First-principles data

With r2SCAN (on a learned potential's structures, which DFT didn't relax again where its forces were small, with any size correction from that potential's own relaxations), we obtain for Ba8Zr3Sb4O24 (space group Cmmm, no. 65) (ion: Cu, by: interstitial, directions: 1) a migration energy Em of Cu_i along the easiest route of 3.31 eV.